{"formula": "Hf24In7Ga8B24", "sg": "P321", "xc": "DFT-r2SCAN", "ρ [g cm⁻³]": 10.67, "energy above the convex hull of competing phases [meV atom⁻¹]": 61, "Fermi-level density of states [per eV per atom]": 0.26}
{"formula": "beta-gallium monosulfide", "xc": "r2SCAN+rVV10", "ρ [g cm⁻³]": 3.91, "energy above the convex hull of competing phases [meV atom⁻¹]": -92, "cohesive energy of the solid [eV/atom]": 3.83, "experiment": "density 3.86 g/cm³ (298 K)"}
{"formula": "zinc gallium titanium oxide Zn8Ga15TiO32", "sg": "R-3m", "xc": "r2SCANh", "ρ [g cm⁻³]": 6.14, "energy above the convex hull of competing phases [meV atom⁻¹]": 13}
{"formula": "amorphous In66Sn23Zr11 oxide", "xc": "r2SCAN+rVV10", "remark": "a learned potential made the glass", "mass density [g cm⁻³]": 6.67}
{"formula": "Fe76Hf16Cr8 metallic glass", "xc": "DFT-r2SCAN", "remark": "a learned potential made the glass", "mass density [g cm⁻³]": 9.221, "mean coordination number": 12.695, "average bond distance [angstrom]": 2.688, "formation energy per atom (E_form) [eV/atom]": 0.100}
{"formula": "scandium palladium germanide Sc2PdGe", "sg": "Fm-3m", "xc": "DFT-r2SCAN", "ρ [g cm⁻³]": 6.11, "energy above the convex hull of competing phases [meV atom⁻¹]": 86, "cohesive energy of the solid [eV/atom]": 4.85, "Fermi-level density of states [per eV per atom]": 0.53}
{"formula": "a-S28Ge27Te24Se21", "xc": "r2SCAN+rVV10", "remark": "a learned potential made the glass", "mass density [g cm⁻³]": 4.065, "Young's modulus of elasticity [GPa]": 17.348, "mean coordination number": 2.567, "average bond distance [angstrom]": 2.404, "formation energy per atom (E_form) [eV/atom]": -0.156}
{"formula": "zinc tantalum oxide ZnTa2O5", "sg": "Pmmm", "xc": "DFT-r2SCAN", "ρ [g cm⁻³]": 7.39, "energy above the convex hull of competing phases [meV atom⁻¹]": 321, "cohesive energy of the solid [eV/atom]": 6.33, "Fermi-level density of states [per eV per atom]": 0.14}